formula; symmetry; case; functional; remark; result
CaV5O7; P21; -; r²SCAN+U; -; "largest atomic magnetic moment 2.10 μ_B; magnetization 0.00 T; energetic preference for ferromagnetism over the lowest-lying alternative ordering -162 meV per magnetic atom"
monoclinic NiMg2O3; C2/m; -; r²SCAN+U+rVV10; -; V/N 9 Å³/atom
triclinic CaCo2P4O14; P1; -; HSE06; -; "max. abs. magnetic moment per Co atom (within atomic spheres) 3.15 μ_B; max. abs. magnetic moment per O atom (within atomic spheres) 0.13 μ_B"
orthorhombic potassium calcium chloride (KCaCl3); Cmcm; -; r²SCAN+rVV10; -; "m*h,∥c 2.6 m₀; effective hole mass parallel to b 3.1 m₀; mh* along a 3.9 m₀"
trigonal Zr2Ta3CN4; P3m1; -; GGA-PBEsol; -; electron-phonon resistivity at 300 K 39 μΩ·cm
hexagonal phosphorus pentafluoride (PF5); P6_3/mmc; -; r²SCAN+rVV10; -; "ΔE_hull 0.0 meV per atom; cohesive energy (E_coh) 4.16 eV/atom; D_calc 2.80 g/cc"
monoclinic Sb2BiPTe2Se4; Cm; -; RS-DDH; -; computed E_gap 0.6 eV
trigonal CoMnGe; P3m1; -; r²SCAN; -; K0 131 GPa
cubic TmN(100) with a hexagonal TaSi2(0001) overlayer; -; -; r²SCAN+rVV10; -; "shortest nearest-neighbor distance across the interface 1.86 Å; interface dipole potential 1.40 eV"
tetragonal BaLi2Cl4; I-42d; -; HSE06; -; computed E_gap 6.9 eV
monoclinic ZnCd2Te3; Cc; Cu on the Cd site (CuCd) (site 1 of 2), 1 in every 12 substituted; r²SCAN; -; "cell parameter a 7.776 Å; length of lattice vector b 13.54 Å; cell parameter along the c axis 7.778 Å; average distance from the dopant site to its 4 nearest neighbors 2.603 Å; change in average atomic volume -1.951 %"
trigonal Zr2YBa3O9; P-3m1; -; r²SCAN; -; "Ba 5d projected DOS at the Fermi level (states/eV per Ba atom) 0.035; Y 4d projected DOS at the Fermi level (states/eV per Y atom) 0.009; Zr 4d projected DOS at the Fermi level (states/eV per Zr atom) 0.005; O 2p projected DOS at the Fermi level (states/eV per O atom) 0.60"
rhombohedral thallium chlorate (TlClO3); R3m; -; r²SCAN; -; cV(298 K) 0.329 kJ/(kg K)
orthorhombic CuPt2Mg; Cmmm; -; r²SCAN; -; "ε2 at 3 eV excluding the intraband (Drude) term 12; ε2 at 5 eV excluding the intraband (Drude) term 5.9"
tetragonal ordered In0.5Al0.5N; I-42d; evaluated at temperature T = 600 K; r²SCAN; -; "force from third-order IFCs as % of that from second-order IFCs at classical thermal displacements 20; four-phonon share of heat-carrying phonon scattering in per cent 6; percentage of κ_lat carried by phonon coherences 1"
cubic RuS2(100) with a tetragonal HfO2(001) overlayer; -; -; r²SCAN+rVV10; -; "work of separation per unit area 0.81 J/m²; shortest nearest-neighbor distance across the interface 2.22 Å; interface dipole potential 0.54 eV"
tetragonal SnIn2Ag; P4/mmm; -; r²SCAN; -; electronic DOS at the Fermi energy 0.36 per eV per atom
orthorhombic GaTh2P; Cmcm; -; r²SCAN; -; V/N 26 Å³/atom
non-crystalline In19.8Sn11.7Si5.1O63.4; -; -; r²SCAN; a learned potential made the glass; static dielectric constant 13.266
rhombohedral magnesium indium telluride (MgIn2Te4); R-3m; -; r²SCAN+rVV10 shifted to the HSE06 gap; -; "computed blueshift of the absorption onset from the bandgap 0.60 eV; optical absorption edge at 10 μm⁻¹ (direct transitions only) 2.66 eV; α at 589 nm (direct transitions only) 5.5 per μm; theoretical maximum power conversion efficiency of a 0.5 μm thick solar cell from direct absorption 20.6 %"
tetragonal Zn5IrZr; P4/mmm; -; PET-OMat-S (machine-learned potential); -; V/N 17 Å³/atom
zinc-blende cadmium telluride; F-43m; defect pair of a Te vacancy and the H interstitial (V_Te–H_i); r²SCAN; -; "binding energy Eb (energy released on pairing) for V_Te^{+2} + H_i^{+1} → (V_Te-H_i)^{+3} -0.54 eV; binding energy Eb (energy released on pairing) for V_Te^{0} + H_i^{+1} → (V_Te-H_i)^{+1} 1.51 eV; binding energy Eb (energy released on pairing) for V_Te^{0} + H_i^{-1} → (V_Te-H_i)^{-1} 1.32 eV"
triclinic AgTi5Ca; P1; -; r²SCAN; -; V/N 20 Å³/atom
monoclinic GaNaH3BP2O10; C2/c; -; r²SCAN; -; "K/G 1.43; longitudinal sound velocity vL 6.55 km s⁻¹; S-wave velocity VS 3.94 km s⁻¹; mean acoustic wave velocity 4.36 km s⁻¹; characteristic Debye temperature Θ 613 K; κL,min 1.8 W/m·K"